compound, symmetry, method, result
Ba₂CuAu, R3m, r2SCAN+SOC, "conventional cell volume (hexagonal axes, 12 atoms) 458.7 Å³"
Cs₄CoO₄, P-42₁c, DFT (PBE), conventional cell volume (Z = 2) 507.2 Å³
AgCuPdBr₆, P4₂nm, r2SCAN+rVV10, conventional cell volume 449.6 Å³; number of atoms in the cell 18; volume per atom 24.98 Å³
Pa3Pt2CuP3, P-6m2, r2SCAN meta-GGA, conventional cell volume 167.7 Å³; number of formula units Z 1; volume per atom 18.63 Å³
TaNiGa, F-43m, DFT (PBEsol), conventional cell volume 183.0 Å³; number of formula units Z 4; volume per atom 15.25 Å³
CuScO₂, P-6m2, PW91, conventional cell volume 49.83 Å³; number of atoms in the cell 4; volume per atom 12.46 Å³
BiSbSe₂Te, R3m, PBEsol+D3(BJ), conventional cell volume (hexagonal axes) 408.2 Å³; number of atoms in the cell 15
IrCuAl₄, R-3m, revTPSS, conventional cell volume (hexagonal axes) 292.3 Å³; number of atoms in the cell 18